formula & symmetry & system & observed & method & result \\
\hline
WC-type vanadium nitride & - & - & VN (B1, Fm-3m): Sommerfeld coefficient = 8.6 mJ/(mol K²) (low-temperature specific heat); VN (Fm-3m): electron–phonon coupling constant = 0.54 (by McMillan's formula, Coulomb parameter 0.11); VN (NaCl type, Fm-3m): superconducting temperature = 8.5 K (1% vacancies) & r²SCAN & electron phonon coupling lambda 0.05; three lowest branches share of lambda 59 %; superconducting temperature 0.00 K; superconducting temperature anisotropic 0.00 K; Sommerfeld coefficient with phonon enhancement 0.45 mJ/(K² mol of formula units); states of both spins at Fermi level 0.09 per eV per atom \\
CoNiAgSb4 & C2/m & -1% biaxial strain in the (010) plane & - & PBEsol+DMFT & electronic heat capacity coefficient γ 11.256 mJ/(mol K²) \\
hexagonal Rh$_2$La$_3$CaSi$_6$ & P6/mmm & - & - & r²SCAN & energy above hull 28 meV/atom; cohesive energy 5.30 eV/atom; states at Fermi level 0.33 per eV per atom; unenhanced Sommerfeld coefficient 9.5 mJ/(mol K²); density 5.37 g/cm³ \\
hexagonal Sn$_2$Ag$_2$Ni & P-6m2 & fixed NiCu$_2$Sn$_2$ cell & - & PBEsol+DMFT & electronic heat capacity coefficient γ 3.060 mJ/(mol K²) \\
Cu2Cr3GeS8 & R-3m & - & - & r²SCAN & isochoric heat capacity (50 K) 52 J/(mol K); isochoric heat capacity (100 K) 155 J/(mol K); isochoric heat capacity (200 K) 272 J/(mol K); isochoric heat capacity (298 K) 309 J/(mol K); isochoric heat capacity (600 K) 339 J/(mol K); isochoric heat capacity (1000 K) 346 J/(mol K) \\
monoclinic Co$_2$Y$_2$Ge$_2$C & C2/m & - & - & r²SCAN & energy above hull 0.0 meV/atom; cohesive energy 5.35 eV/atom; states at Fermi level 0.48 per eV per atom; unenhanced Sommerfeld coefficient 7.91 mJ/(mol K²); density 6.70 g/cm³ \\
monoclinic In$_5$Te$_6$ & C2/m & - & - & a learned potential, harmonic, at constant volume, without any electrons' part, on a structure that the potential relaxed and DFT didn't & harmonic heat capacity at 298 K by a learned potential 270 J/(mol K) \\
CaMg2Sn2 & P4/nmm & - & - & r²SCAN & energy above hull 77 meV/atom; cohesive energy 2.80 eV/atom; states at Fermi level 0.13 per eV per atom; unenhanced Sommerfeld coefficient 1.50 mJ/(mol K²); density 4.04 g/cm³; formation energy with spin-orbit coupling -0.398 eV/atom \\
monoclinic CuGeSiP$_3$ & Cm & - & - & r²SCAN & isochoric heat capacity (50 K) 22.8 J/(mol K); isochoric heat capacity (100 K) 59.4 J/(mol K); isochoric heat capacity (200 K) 106.8 J/(mol K); isochoric heat capacity (298 K) 126.6 J/(mol K); isochoric heat capacity (600 K) 143.4 J/(mol K); isochoric heat capacity (1000 K) 147.0 J/(mol K) \\
Sc2HfRh5Si2 & P4/mbm & - & - & r²SCAN & energy above hull 13 meV/atom; cohesive energy 6.16 eV/atom; states at Fermi level 0.36 per eV per atom; unenhanced Sommerfeld coefficient 8.4 mJ/(mol K²); density 8.91 g/cm³; formation energy with spin-orbit coupling -1.068 eV/atom \\
orthorhombic ordered Mg$_{0.75}$Cd$_{0.25}$As$_2$ & C222 & - & - & r²SCAN & mean linear thermal expansion coefficient at 300 K 7.276 10⁻⁶/K; mean Grüneisen parameter at 300 K 0.591; heat capacity at constant pressure at 300 K 70.32 J/(mol K); entropy at 298.15 K 102.60 J/(mol K) \\
Ba3Al2Si2 & Immm & - & - & r²SCAN & vibrational entropy (50 K) 39.2 J/(mol K); vibrational entropy (100 K) 103.6 J/(mol K); vibrational entropy (200 K) 198.8 J/(mol K); vibrational entropy (298 K) 262.5 J/(mol K); vibrational entropy (600 K) 380.8 J/(mol K); vibrational entropy (1000 K) 469.0 J/(mol K) \\
monoclinic CoTi$_2$P & P2$_1$/m & - & - & r²SCAN & energy above hull 109 meV/atom; cohesive energy 5.22 eV/atom; states at Fermi level 0.70 per eV per atom; unenhanced Sommerfeld coefficient 6.56 mJ/(mol K²); density 5.59 g/cm³ \\
double perovskite IrNiLa$_2$O$_6$ & - & - & - & r²SCAN & energy above hull 0.0 meV/atom; cohesive energy 6.07 eV/atom; states at Fermi level 0.04 per eV per atom; unenhanced Sommerfeld coefficient 1.0 mJ/(mol K²); density 8.35 g/cm³; formation energy with spin-orbit coupling -2.420 eV/atom \\
AcPa2O6 & P-3m1 & - & - & r²SCAN & energy above hull 0.0 meV/atom; cohesive energy 7.61 eV/atom; states at Fermi level 0.32 per eV per atom; unenhanced Sommerfeld coefficient 6.75 mJ/(mol K²); density 9.95 g/cm³; formation energy with spin-orbit coupling -3.922 eV/atom \\
orthorhombic GaFeGe & Fddd & - & - & r²SCAN & energy above hull 94 meV/atom; cohesive energy 3.78 eV/atom; states at Fermi level 0.39 per eV per atom; unenhanced Sommerfeld coefficient 2.76 mJ/(mol K²); density 7.65 g/cm³ \\